First-principles data

- monoclinic CaMoSbO6 (C2/c, #15): r2SCAN+U and HSE06 highest polar longitudinal optical phonon frequency 761 cm^-1
- CsI3 (Pnma): r2SCAN and r2SCAN+rVV10 highest polar longitudinal optical phonon frequency 163 cm^-1
- orthorhombic TeS (P2_12_12_1, #19): r2SCAN and r2SCAN+rVV10 highest polar longitudinal optical phonon frequency 345 cm^-1
- cubic cesium hexachlororhenate (Cs2ReCl6) (Fm-3m, #225): r2SCAN+rVV10 and HSE06 highest polar longitudinal optical phonon frequency 322 cm^-1